r2SCAN+rVV10 with HSE06 band edges gives N on O's site in Au(SeO3)Cl in P-1 (site 2i at 0.09 0.0 0.68) a (0/+) CTL above the VBM of 0.09 eV, a (0/+) CTL below the CBM of 2.67 eV, a (−/0) CTL above the VBM of 2.17 eV and a (−/0) CTL below the CBM of 0.59 eV.

HSE predicts that Al vacancy in Cu2GaAlSe2S2 in C2 has a (−/0) CTL above the VBM of 0.08 eV, a (−/0) CTL below the CBM of 2.09 eV, a (2−/−) CTL above the VBM of 0.86 eV, a (2−/−) CTL below the CBM of 1.31 eV, a (3−/2−) CTL above the VBM of 1.41 eV and a (3−/2−) CTL below the CBM of 0.76 eV.

HSE gives F in an interstitial position next to a substitutional Pt impurity (F_i–Pt_Si) in diamond cubic Si a (0/+) CTL above the VBM of 0.68 eV, a (0/+) CTL below the CBM of 0.46 eV, a (−/0) CTL above the VBM of 0.75 eV and a (−/0) CTL below the CBM of 0.39 eV.

r2SCAN with HSE06 band edges gives interstitial Ag in chalcopyrite AgAlSe2 in I-42d a (0/+) CTL above the VBM of 2.27 eV and a (0/+) CTL below the CBM of 0.03 eV.

HSE gives O-site N (NO) in hexagonal O2SY2 in P-3m1 a (+/2+) CTL above the VBM of 0.77 eV, a (+/2+) CTL below the CBM of 3.37 eV, a (0/+) CTL above the VBM of 0.89 eV, a (0/+) CTL below the CBM of 3.25 eV, a (−/0) CTL above the VBM of 1.13 eV and a (−/0) CTL below the CBM of 3.01 eV.

r2SCAN with HSE06 band edges predicts that a S vacancy (VS) in Ag3LaP2S8 in C2/c (site 8f at 0.13 0.05 0.02) (remark: further charges may be stable) has a (+/2+) CTL above the VBM of 0.33 eV, a (+/2+) CTL below the CBM of 2.71 eV, a (0/+) CTL above the VBM of 0.35 eV and a (0/+) CTL below the CBM of 2.69 eV.

HSE gives a Mg-on-Si antisite defect (MgSi) in MgNa2O12Si5 pyroxene (site 2f at 0.5 0.85 0.25) (remark: further charges may be stable) a (2−/−) CTL above the VBM of 1.56 eV and a (2−/−) CTL below the CBM of 5.44 eV.

HSE predicts that a Si vacancy (VSi) in Cu2S2Se2SiZn in C2 has a (+/2+) CTL above the VBM of 0.38 eV, a (+/2+) CTL below the CBM of 1.68 eV, a (−/+) CTL above the VBM of 0.59 eV, a (−/+) CTL below the CBM of 1.47 eV, a (4−/3−) CTL above the VBM of 1.92 eV and a (4−/3−) CTL below the CBM of 0.14 eV.

HSE gives Al on Zr's site in ZrGeO4 in I41/a a (−/3+) CTL above the VBM of 1.29 eV and a (−/3+) CTL below the CBM of 4.49 eV.

PBE0 predicts that W on In's site next to a vacancy of Ga in InGaZnO4 in P2/m (an ordered alloy) (remark: W_In–v_Ga can rearrange into a lower defect) has a (+/2+) CTL above the VBM of 1.05 eV.

r2SCAN with HSE06 band edges gives Zr on W's site in Zr2WO4(PO4)2 in Pbcn a (2−/−) CTL above the VBM of 2.09 eV and a (2−/−) CTL below the CBM of 3.18 eV.

r2SCAN+rVV10 with HSE06 band edges gives F-site Cl (ClF) in F8Sn3 in P21/c (site 4e at 0.31 0.04 0.14) (remark: further charges may be stable) a (0/+) CTL above the VBM of 1.29 eV and a (0/+) CTL below the CBM of 3.21 eV.

r²SCAN gives an As vacancy next to As-site C (VAs–CAs) in cubic AsB in F-43m (remark: C_As–v_As(0) can rearrange into a lower defect; at or just beyond a band edge in HSE06) a (0/+) CTL above the VBM of -0.32 eV.

HSE predicts that Sc-site Zr (ZrSc) in I3Sc in R-3 has a (0/+) CTL above the VBM of 1.88 eV, a (0/+) CTL below the CBM of 1.16 eV, a (−/0) CTL above the VBM of 2.81 eV and a (−/0) CTL below the CBM of 0.23 eV.

r²SCAN predicts that C-site N next to C-site B (NC–BC) in 4H-CSi has a (0/+) CTL above the VBM of -0.03 eV.

HSE gives a P vacancy (VP) in zinc-blende GaP in F-43m (remark: v_P can rearrange into a lower defect) a (+/3+) CTL above the VBM of 0.17 eV, a (+/3+) CTL below the CBM of 2.07 eV, a (−/+) CTL above the VBM of 1.15 eV and a (−/+) CTL below the CBM of 1.09 eV.

r2SCAN with HSE06 band edges predicts that Zn-site Al (AlZn) in schafarzikite-type O4Sb2Zn (remark: further charges may be stable) has a (0/+) CTL above the VBM of 3.49 eV and a (0/+) CTL below the CBM of 0.14 eV.

HSE predicts that Te-site I (ITe) in Au3NbTe4 in P-43m has a (0/+) CTL above the VBM of 0.85 eV, a (0/+) CTL below the CBM of 0.72 eV, a (−/0) CTL above the VBM of 1.25 eV and a (−/0) CTL below the CBM of 0.33 eV.

HSE predicts that Hf-site W next to O-site S (WHf–SO) in monoclinic HfO2 in P21/c (remark: S_O–W_Hf(+8) may not be converged; S_O–W_Hf(+6) may not be converged; the host may rearrange around S_O–W_Hf(+6); the host may rearrange around S_O–W_Hf(+8); a level of S_O–W_Hf may be missing) has a (6+/8+) CTL above the VBM of 0.66 eV and a (6+/8+) CTL below the CBM of 5.03 eV.

HSE gives N on Te's site in SrCaTeSe in R3m (remark: further charges may be stable) a (−/0) CTL above the VBM of 0.55 eV and a (−/0) CTL below the CBM of 1.86 eV.

r2SCAN+rVV10 with HSE06 band edges gives Er on Sr's site in Sr3AlSb3 in Cmce (site 8f at 0 0.19 0.15) (remark: further charges may be stable; 4f levels left out) a (0/+) CTL above the VBM of 1.00 eV and a (0/+) CTL below the CBM of 0.02 eV.

r2SCAN with HSE06 band edges gives a N-on-B antisite defect (NB) in w-BN in P63mc a (+/2+) CTL above the VBM of 1.31 eV, a (+/2+) CTL below the CBM of 5.22 eV, a (0/+) CTL above the VBM of 2.75 eV, a (0/+) CTL below the CBM of 3.78 eV, a (−/0) CTL above the VBM of 4.53 eV and a (−/0) CTL below the CBM of 2.00 eV.

r2SCAN+rVV10 with HSE06 band edges gives a Li vacancy (VLi) in Br6CaLiY in P-31c (remark: further charges may be stable) a (−/0) CTL above the VBM of 1.28 eV and a (−/0) CTL below the CBM of 3.94 eV.

PBE0 predicts that Al-site Ga next to O-site Cl (GaAl–ClO) in sapphire (Al2O3) has a (+/2+) CTL above the VBM of 0.41 eV and a (−/+) CTL above the VBM of 7.00 eV.

r2SCAN with HSE06 band edges gives a H interstitial (H_i) in Cs3H5Zn in I4/mcm a (−/+) CTL above the VBM of 2.35 eV and a (−/+) CTL below the CBM of 1.36 eV.

HSE predicts that Bi on Hf's site in amorphous HfSiO4 (mean over sites) (remark: this method failed its lab check; a learned potential made the glass) has a (0/+) CTL above the VBM of 1.59 eV, a (0/+) CTL below the CBM of 4.35 eV, a (−/0) CTL above the VBM of 1.19 eV, a (−/0) CTL below the CBM of 4.75 eV, a (2−/−) CTL above the VBM of 5.17 eV and a (2−/−) CTL below the CBM of 0.77 eV.

DD-RSH-CAM predicts that a N vacancy (VN) in NO6Ta3 in Cm (site 2a at 0.94 0 0.79) (remark: further charges may be stable; By its imaginary polar vibration the perfect crystal would distort at 0 K, and these numbers are for the undistorted form) has a (2+/3+) CTL above the VBM of 3.17 eV, a (2+/3+) CTL below the CBM of 1.04 eV, a (+/2+) CTL above the VBM of 3.42 eV and a (+/2+) CTL below the CBM of 0.79 eV.

HSE gives Si-site Al (AlSi) in S2Si in P21/c (remark: further charges may be stable) a (−/0) CTL above the VBM of 0.70 eV and a (−/0) CTL below the CBM of 3.38 eV.

DD-RSH-CAM predicts that B-site Be (BeB) in AlB6O18Sr6Y in R-3 has a (0/+) CTL above the VBM of 2.76 eV, a (0/+) CTL below the CBM of 6.14 eV, a (−/0) CTL above the VBM of 2.94 eV and a (−/0) CTL below the CBM of 5.96 eV.

HSE gives N on O's site in Cs5BiMo4O16 in C2/c (site 8f at 0.19 0.37 0.26) a (−/0) CTL above the VBM of 1.74 eV and a (−/0) CTL below the CBM of 3.13 eV.

r²SCAN gives H in an interstitial position next to Zn-site In (H_i–In_Zn) in zincite (OZn) a (0/2+) CTL above the VBM of 1.44 eV.

HSE predicts that Ba-site Dy (DyBa) in BaO3Zr in I4/mcm (remark: further charges may be stable; 4f levels left out) has a (0/+) CTL above the VBM of 4.70 eV and a (0/+) CTL below the CBM of 0.00 eV.